[DFT-r2SCAN] Gd4Ba3O9 (R3, No. 146): electron density of states mass = 0.57 m_e, effective density of conduction states at 300 K = 1.1e+19 per cm³, distance to the next conduction band of its spin = 0.92 eV, distance to the conduction bottom of the other spin = 0.02 eV, hole mass = 5.8 m_e, hole density of states mass = 7.9 m_e